tetragonal Ag5 Se1 Tl1 (space group P4/nmm, tetragonal)
functional: r2SCAN+rVV10
compression modulus: 58 GPa

orthorhombic Ba1 O4 Yb2 (space group Pnma, orthorhombic)
functional: r2SCAN
m$_e$* along b: 19 m_e

tetragonal Al1 Co2 Mg1 (space group P4/mmm, tetragonal)
functional: r2SCAN with spin–orbit coupling
Co orbital magnetic moment (spin quantization axis along c): 0.076 Bohr magnetons
orbital contribution to the Co magnetic moment with spins oriented along the a axis: 0.049 Bohr magnetons

tetragonal P1 S4 Sc4 (110) surface (space group I4/m, tetragonal), slab thickness = 5.8 Å
functional: HSE06
remark: doubtful: it includes the strain energy of another functional's geometry
γ$_{surf}$: 1.09 J/m2

tetragonal Al2 Ir1 Pd1 (space group P4/mmm, tetragonal)
functional: r2SCAN
remark: elastically unstable
second-order elastic constant C$_{11}$: 352 GPa
second-order elastic constant C$_{12}$: 118 GPa
second-order elastic constant C$_{13}$: 145 GPa
second-order elastic constant C$_{33}$: 362 GPa
second-order elastic constant C$_{44}$: 107 GPa
second-order elastic constant C$_{66}$: -22.2 GPa

c-BN (001) with a Pd$_3$Pb overlayer
functional: r2SCAN with HSE06 band edges
remark: this method failed its lab check
Schottky barrier Φ$_n$: 3.54 eV
Schottky barrier Φ$_p$: 2.24 eV

Fm-3m HoS(100) on Pm-3m AuZn(111)
functional: r2SCAN+rVV10
work of separation (WoS): 1.53 J/m2
shortest interatomic distance across the interface: 2.65 Å
contact potential: -2.02 eV

tetragonal Li1 Mg1 P1 S4 (space group I$\bar{4}$, tetragonal)
functional: r2SCAN
in-plane (ab) hole effective mass: 1.9 m_e
hole effective mass along [001]: 1.9 m_e

wurtzite indium monophosphide (space group P6$_3$mc, hexagonal), free holes
functional: PBEsol on HSE06 bands with spin–orbit coupling
transport effective mass along the a axis at 300 K: 0.66 m_e
conductivity effective mass along the c axis at 300 K: 0.98 m_e

wurtzite-derived Zn$_2$PN$_3$
functional: r2SCAN
electron m* (∥ c): 0.31 m_e
m$_e$* along b: 0.33 m_e
m$_e$*[100]: 0.37 m_e

orthorhombic I (elemental iodine) (space group Immm, orthorhombic)
functional: r2SCAN+rVV10
I 5p orbital occupancy per atom: 5.0
centre of gravity of the occupied I 5p states with respect to the Fermi energy: -2.05 eV

Fm-3m TbTe(100) on P63/mmc SrAgP(10-14)
functional: r2SCAN+rVV10
shortest interatomic distance across the interface: 2.84 Å
interface dipole Δ: 0.398 eV

orthorhombic BaY$_2$O$_4$ (barium yttrium oxide) (space group Pnma, orthorhombic)
functional: a calculation of effective masses (r2SCAN on HSE06's structure, without spin-orbit coupling)
vertical energy spacing from the valence band edge to the next band below: 0.04 eV

γ0-lithium magnesium orthosilicate, free holes
functional: HSE06 with spin–orbit coupling
remark: The holes are so heavy that they may hop rather than move in bands, which the calculation assumes
S (300 K, doping 1e+18 cm⁻³): 756 uV/K
S (300 K, doping 1e+19 cm⁻³): 557 uV/K
S (300 K, doping 1e+20 cm⁻³): 359 uV/K
S (300 K, doping 1e+21 cm⁻³): 164 uV/K

orthorhombic Cd4 Sn1 Te5 (space group Imm2, orthorhombic)
functional: HSE06
average volume per atom: 37.4 Å³/atom

diamond cubic Si (space group Fd-3m), Te on Si's site next to interstitial C
functional: r2SCAN
remark: the host may rearrange around Te_Si–C_i(+1); the host may rearrange around Te_Si–C_i(0)
ε(+1/0) − E$_v$: 0.36 eV

Pr2(HPO3)3·H2O (space group P21/c), Hf on Pr's site, site 4e at 0.09 0.21 0.46
functional: r2SCAN with HSE06 band edges
remark: 4f levels left out
ε(+1/-1) − E$_v$: 5.12 eV
E$_c$ − ε(+1/-1): 2.30 eV
ε(-1/-3) − E$_v$: 6.21 eV
E$_c$ − ε(-1/-3): 1.22 eV

Al$_3$Sc (111)–W$_2$B (101) (CuAl2 structure) interface
functional: r2SCAN+rVV10
interfacial cleavage energy: 3.85 J/m2
adhesion energy W$_{ad}$ (capped at twice the metal's surface energy): 3.00 J/m2
contact angle: 0 °
interfacial distance: 1.87 Å

trigonal Mg3 S1 Se2 (space group P3m1, trigonal)
functional: HSE06
computed smallest valence-to-conduction band gap at the same k-point: 3.657 eV
hole effective mass (harmonic mean over directions): 0.753 m_e

Ga2Al3BN6 (space group R3)
functional: r2SCAN
average volume per atom: 9.9 Å³/atom

monoclinic Al3 Au1 Y3 (space group C2/m, monoclinic)
functional: r2SCAN
bare plasma frequency ω$_{pl}$: 2.54 eV
Fermi velocity v$_F$ (rms): 3.04 ×10⁵ m/s
bulk resistivity × electron mean free path: 25.3 ×10⁻¹⁶ Ω m²
minimum unscreened plasma frequency: 1.85 eV
largest principal plasma frequency: 3.17 eV
product of resistivity and electron mean free path along the most favourable axis: 17.6 ×10⁻¹⁶ Ω m²

tetragonal Ba1 Cu1 Ni1 O5 Y1 (space group P4mm, tetragonal)
functional: LDA
density of states within about 0.2 eV of the Fermi energy: 0.414 states/eV per atom

rhombohedral Ca4 O6 Ru1 (space group R$\bar{3}$c, rhombohedral), absolute temperature 300 K
functional: r2SCAN
a-axis lattice thermal conductivity: 4.1 W/mK
b-axis lattice thermal conductivity: 4.1 W/mK
lattice thermal conductivity along [001]: 7.0 W/mK

tetragonal Ge1 Lu2 Mo1 O8 (space group I$\bar{4}$, tetragonal), constrained to the La$_2$GeMoO$_8$ lattice
functional: HSE03+SOC
computed smallest valence-to-conduction band gap at the same k-point: 3.441 eV

tetragonal Al1 Fe2 In1 Rh2 Ti2 (space group P$\bar{4}$m2, tetragonal)
functional: r2SCAN
rigidity modulus: 70.6 GPa
Young's modulus (Y): 185 GPa
Poisson's ratio ν: 0.31
density: 7.97 g cm⁻³
bulk modulus: 159 GPa
universal anisotropic index: 0.84

trigonal Al6 As5 Sb1 (space group P3m1, trigonal)
functional: PET-OMat-S+D3(BJ) (machine-learned potential)
average volume per atom: 23.8 Å³/atom

Ra3SrCa2Se3Te3 (space group Cm)
functional: N12
remark: doubtful: it includes the strain energy of another functional's geometry
formation energy from the elements: -1.59 eV atom⁻¹

orthorhombic Pb4 S3 Se2 Sn1 (space group Imm2, orthorhombic), (100) biaxial strain, ε$_∥$ = -3%, ε$_⊥$ = 0
functional: SevenNet-l3i5 (machine-learned potential)
lowest Γ-point phonon frequency excluding acoustic modes (imaginary reported as negative): -87.26 1/cm

cubic Ba2 Nb1 O6 Tm1 (100) surface (space group Fm$\bar{3}$m, cubic), TmNbO$_4$-terminated, with O beneath, from the bulk band edges
functional: r2SCAN
remark: 4f levels left out
surface electron affinity: 2.19 eV

VN (100)/CdTe (100) interface
functional: r2SCAN+rVV10
remark: this method failed a lab check: work of separation
work of separation (WoS): 0.57 J/m2

monoclinic Ce3 N2 Sb2 (space group C2/m, monoclinic)
functional: r2SCAN
hole effective mass at 19° from the c axis: 0.55 m_e
effective hole mass along a direction tilted 19° from the normal to the b–c plane: 1.7 m_e
hole mass along the b-axis: 2.2 m_e

monoclinic I6 K1 Na2 Tl3 (space group C2/m, monoclinic)
functional: r2SCAN+rVV10
energy above the convex hull: 23 meV/atom
E$_{coh}$ per atom: 2.69 eV atom⁻¹
density: 5.16 g cm⁻³
heat of formation with spin-orbit effects included: -1.062 eV atom⁻¹